Task: estimate the r²SCAN+rVV10 with HSE06 band edges result for lithium substituting for cadmium (Li<sub>Cd</sub>) in Rb<sub>2</sub>CdCl<sub>4</sub> (space group I4/mmm) (remark: further charges may be stable).
Answer: full width at half maximum of the emission band at 300 K for electron capture at charge 0 0.75 eV

Q: What does r²SCAN with HSE06 band edges give for magnesium substituting for scandium (Mg<sub>Sc</sub>) in thortveitite-type Sc<sub>2</sub>Si<sub>2</sub>O<sub>7</sub> (remark: further charges may be stable)?
A: The full width at half maximum of the emission band at 300 K for electron capture at charge 0 is 0.80 eV.

Q: What does r²SCAN+rVV10 with HSE06 band edges give for a chlorine-site vacancy (V<sub>Cl</sub>) in C<sub>14</sub>H<sub>14</sub>Cl<sub>2</sub>N<sub>4</sub>Zn (space group P2<sub>1</sub>) (site 2a at 0.08 0.18 0.37)?
A: The emission FWHM at 300 K for hole capture in charge state 0 is 0.67 eV.

Q: What does r²SCAN+rVV10 with HSE06 band edges give for As on Ag's site in Rb2AgAs3Se6 (space group P21/c) (remark: further charges may be stable)?
A: The full width at half maximum of the emission band at 300 K for electron capture at charge +2 is 0.39 eV.

Task: estimate the r²SCAN with HSE06 band edges result for zirconium substituting for yttrium (Zr<sub>Y</sub>) in Y<sub>2</sub>Mo<sub>4</sub>O<sub>15</sub> (space group P2<sub>1</sub>/c) (remark: further charges may be stable).
Answer: emission FWHM at 300 K for hole capture in charge state 0 0.71 eV

Q: What does r²SCAN with HSE06 band edges give for Al on Te's site in TeO2 (space group Fdd2) (remark: further charges may be stable)?
A: The emission FWHM at 300 K for hole capture in charge state -3 is 0.58 eV.

Q: What does r²SCAN+rVV10 with HSE06 band edges give for strontium substituting for silver (Sr<sub>Ag</sub>) in AgCu<sub>2</sub>TaSe<sub>4</sub> (space group P-42m)?
A: The emission FWHM at 300 K for hole capture in charge state 0 is 0.19 eV.

Q: What does HSE06 give for titanium substituting for aluminum (Ti<sub>Al</sub>) in zinc-blende AlP?
A: The full width at half maximum of the emission band at 300 K for electron capture at charge +1 is 0.28 eV.

Q: What does HSE06 give for cerium substituting for zirconium (Ce<sub>Zr</sub>) in ordered Hf<sub>0.5</sub>Zr<sub>0.5</sub>O<sub>2</sub> (space group P2<sub>1</sub>)?
A: The emission FWHM at 300 K for hole capture in charge state -1 is 0.68 eV.

Q: What does r²SCAN with HSE06 band edges give for a bromine interstitial (Br<sub>i</sub>) in Y<sub>3</sub>O<sub>4</sub>Br (space group Cmcm)?
A: The full width at half maximum of the emission band at 300 K for electron capture at charge 0 is 0.65 eV.

Task: estimate the r²SCAN with HSE06 band edges result for a tin antisite on the magnesium site (Sn<sub>Mg</sub>) in MgSn(BO<sub>3</sub>)<sub>2</sub> (space group R-3) (remark: further charges may be stable).
Answer: emission FWHM at 300 K for hole capture in charge state 0 0.75 eV

Task: estimate the r²SCAN with HSE06 band edges result for nitrogen substituting for oxygen (N<sub>O</sub>) in α-Li<sub>5</sub>AlO<sub>4</sub> (site 8c at 0.01 0.51 0.75).
Answer: full width at half maximum of the emission band at 300 K for electron capture at charge 0 0.72 eV

Q: What does r²SCAN with HSE06 band edges give for silicon substituting for vanadium (Si<sub>V</sub>) in zircon LuVO<sub>4</sub> (remark: further charges may be stable)?
A: The full width at half maximum of the emission band at 300 K for electron capture at charge 0 is 0.64 eV.

Task: estimate the r²SCAN with HSE06 band edges result for an oxygen antisite on the sulfur site (O<sub>S</sub>) in LaCuOS (space group P4/nmm).
Answer: emission FWHM at 300 K for hole capture in charge state -2 0.42 eV

Task: estimate the r²SCAN with HSE06 band edges result for La on Ca's site in CaTa2O(P4O13)(P2O7) (space group C2/m) (remark: further charges may be stable).
Answer: emission FWHM at 300 K for hole capture in charge state 0 0.77 eV

Task: estimate the r²SCAN with HSE06 band edges result for chlorine substituting for oxygen (Cl<sub>O</sub>) in Li<sub>4</sub>WO<sub>5</sub> (space group P-1) (site 2i at 0.28 0.01 0.25) (remark: further charges may be stable).
Answer: emission FWHM at 300 K for hole capture in charge state 0 0.74 eV